Simulation summary

With HSE06 with spin–orbit coupling, we obtain for p-type conduction in In<sub>6</sub>S<sub>7</sub> [No. 11] a thermoelectric power (TEP) at 900 K with doping of 1e+18 per cubic centimetre of 399 μV/K, a thermoelectric power (TEP) at 900 K with doping of 1e+19 per cubic centimetre of 348 μV/K, a thermoelectric power (TEP) at 900 K with doping of 1e+20 per cubic centimetre of 165 μV/K and a thermoelectric power (TEP) at 900 K with doping of 1e+21 per cubic centimetre of 53 μV/K.

With HSE06 with spin–orbit coupling, we obtain for n-type conduction in Hg<sub>3</sub>Cs<sub>2</sub>S<sub>4</sub> [No. 72] a thermoelectric power (TEP) at 900 K with doping of 1e+18 per cubic centimetre of -488 μV/K, a thermoelectric power (TEP) at 900 K with doping of 1e+19 per cubic centimetre of -293 μV/K and a thermoelectric power (TEP) at 900 K with doping of 1e+20 per cubic centimetre of -123 μV/K.

With HSE06 with spin–orbit coupling, we obtain for n-type conduction in NbGaSrO<sub>5</sub> [No. 15] a thermoelectric power (TEP) at 900 K with doping of 1e+18 per cubic centimetre of -745 μV/K, a thermoelectric power (TEP) at 900 K with doping of 1e+19 per cubic centimetre of -547 μV/K, a thermoelectric power (TEP) at 900 K with doping of 1e+20 per cubic centimetre of -354 μV/K and a thermoelectric power (TEP) at 900 K with doping of 1e+21 per cubic centimetre of -185 μV/K.

With r2SCAN with spin–orbit coupling, we obtain for holes in Ga2TeSe2 [Cc] a thermoelectric power (TEP) at 900 K with doping of 1e+18 per cubic centimetre of 657 μV/K, a thermoelectric power (TEP) at 900 K with doping of 1e+19 per cubic centimetre of 460 μV/K, a thermoelectric power (TEP) at 900 K with doping of 1e+20 per cubic centimetre of 269 μV/K and a thermoelectric power (TEP) at 900 K with doping of 1e+21 per cubic centimetre of 115 μV/K.

Calculations on p-type conduction in Mg<sub>3</sub>LaAs<sub>3</sub> [No. 194] with r2SCAN with spin–orbit coupling (remark: The undoped crystal's own electrons and holes change the coefficient by 10 μV/K or more up to 10¹⁸ per cm³ at 900 K, and the second set's often at heavier doping and lower temperature too. Those values hang on the gap, and on giving electrons and holes the same relaxation time. r2SCAN usually makes a gap too narrow. HSE06 gives these bands a gap of 1.20 eV) yield a thermoelectric power (TEP) at 900 K with doping of 1e+18 per cubic centimetre of 247 μV/K, a thermoelectric power (TEP) at 900 K with doping of 1e+19 per cubic centimetre of 510 μV/K, a thermoelectric power (TEP) at 900 K with doping of 1e+20 per cubic centimetre of 326 μV/K and a thermoelectric power (TEP) at 900 K with doping of 1e+21 per cubic centimetre of 164 μV/K.

Calculations on electrons in HfNb(PO4)3 [R3c] with HSE06 with spin–orbit coupling yield a thermoelectric power (TEP) at 900 K with doping of 1e+18 per cubic centimetre of -779 μV/K, a thermoelectric power (TEP) at 900 K with doping of 1e+19 per cubic centimetre of -581 μV/K, a thermoelectric power (TEP) at 900 K with doping of 1e+20 per cubic centimetre of -382 μV/K and a thermoelectric power (TEP) at 900 K with doping of 1e+21 per cubic centimetre of -180 μV/K.

Calculations on electrons in KCa4(BO3)3 [Ama2] with r2SCAN with spin–orbit coupling yield a thermoelectric power (TEP) at 900 K with doping of 1e+18 per cubic centimetre of -585 μV/K, a thermoelectric power (TEP) at 900 K with doping of 1e+19 per cubic centimetre of -389 μV/K, a thermoelectric power (TEP) at 900 K with doping of 1e+20 per cubic centimetre of -208 μV/K and a thermoelectric power (TEP) at 900 K with doping of 1e+21 per cubic centimetre of -85 μV/K.

With HSE06 with spin–orbit coupling, we obtain for n-type conduction in ordered W<sub>0.5</sub>Mo<sub>0.5</sub>S<sub>2</sub> [No. 35] a thermoelectric power (TEP) at 900 K with doping of 1e+18 per cubic centimetre of -742 μV/K, a thermoelectric power (TEP) at 900 K with doping of 1e+19 per cubic centimetre of -544 μV/K, a thermoelectric power (TEP) at 900 K with doping of 1e+20 per cubic centimetre of -347 μV/K and a thermoelectric power (TEP) at 900 K with doping of 1e+21 per cubic centimetre of -163 μV/K.

With HSE06 with spin–orbit coupling, we obtain for n-type conduction in ScBiAg<sub>2</sub>Se<sub>4</sub> [No. 10] a thermoelectric power (TEP) at 900 K with doping of 1e+18 per cubic centimetre of -380 μV/K, a thermoelectric power (TEP) at 900 K with doping of 1e+19 per cubic centimetre of -452 μV/K, a thermoelectric power (TEP) at 900 K with doping of 1e+20 per cubic centimetre of -271 μV/K and a thermoelectric power (TEP) at 900 K with doping of 1e+21 per cubic centimetre of -106 μV/K.

With HSE06 with spin–orbit coupling, we obtain for n-type conduction in cubic CaKCl<sub>3</sub> a thermoelectric power (TEP) at 900 K with doping of 1e+18 per cubic centimetre of -537 μV/K, a thermoelectric power (TEP) at 900 K with doping of 1e+19 per cubic centimetre of -340 μV/K and a thermoelectric power (TEP) at 900 K with doping of 1e+20 per cubic centimetre of -158 μV/K.

With HSE06 with spin–orbit coupling, we obtain for electrons in chalcopyrite CdSnP2 [I-42d] a thermoelectric power (TEP) at 900 K with doping of 1e+18 per cubic centimetre of -346 μV/K, a thermoelectric power (TEP) at 900 K with doping of 1e+19 per cubic centimetre of -169 μV/K and a thermoelectric power (TEP) at 900 K with doping of 1e+20 per cubic centimetre of -93 μV/K.

With HSE06 with spin–orbit coupling, we obtain for p-type conduction in V<sub>2</sub>AgLiO<sub>4</sub>F<sub>4</sub> [No. 13] (remark: The holes are so heavy that they may hop rather than move in bands, which the calculation assumes) a thermoelectric power (TEP) at 900 K with doping of 1e+18 per cubic centimetre of 912 μV/K, a thermoelectric power (TEP) at 900 K with doping of 1e+19 per cubic centimetre of 713 μV/K, a thermoelectric power (TEP) at 900 K with doping of 1e+20 per cubic centimetre of 515 μV/K and a thermoelectric power (TEP) at 900 K with doping of 1e+21 per cubic centimetre of 317 μV/K.

With HSE06 with spin–orbit coupling, we obtain for electrons in NbRhGe [F-43m] a thermoelectric power (TEP) at 900 K with doping of 1e+18 per cubic centimetre of -582 μV/K, a thermoelectric power (TEP) at 900 K with doping of 1e+19 per cubic centimetre of -386 μV/K, a thermoelectric power (TEP) at 900 K with doping of 1e+20 per cubic centimetre of -201 μV/K and a thermoelectric power (TEP) at 900 K with doping of 1e+21 per cubic centimetre of -81 μV/K.

Calculations on p-type conduction in thortveitite-type Mg<sub>2</sub>As<sub>2</sub>O<sub>7</sub> [No. 12] with r2SCAN with spin–orbit coupling yield a thermoelectric power (TEP) at 900 K with doping of 1e+18 per cubic centimetre of 833 μV/K, a thermoelectric power (TEP) at 900 K with doping of 1e+19 per cubic centimetre of 635 μV/K, a thermoelectric power (TEP) at 900 K with doping of 1e+20 per cubic centimetre of 437 μV/K and a thermoelectric power (TEP) at 900 K with doping of 1e+21 per cubic centimetre of 243 μV/K.

Calculations on p-type conduction in Bi<sub>2</sub>Pt<sub>4</sub>Hf<sub>3</sub>Sb<sub>2</sub> [No. 121] with HSE06 with spin–orbit coupling yield a thermoelectric power (TEP) at 900 K with doping of 1e+18 per cubic centimetre of 157 μV/K, a thermoelectric power (TEP) at 900 K with doping of 1e+19 per cubic centimetre of 462 μV/K, a thermoelectric power (TEP) at 900 K with doping of 1e+20 per cubic centimetre of 285 μV/K and a thermoelectric power (TEP) at 900 K with doping of 1e+21 per cubic centimetre of 114 μV/K.

Calculations on electrons in Ge2OF2 [C2/m] with HSE06 with spin–orbit coupling yield a thermoelectric power (TEP) at 900 K with doping of 1e+18 per cubic centimetre of -769 μV/K, a thermoelectric power (TEP) at 900 K with doping of 1e+19 per cubic centimetre of -570 μV/K, a thermoelectric power (TEP) at 900 K with doping of 1e+20 per cubic centimetre of -373 μV/K and a thermoelectric power (TEP) at 900 K with doping of 1e+21 per cubic centimetre of -184 μV/K.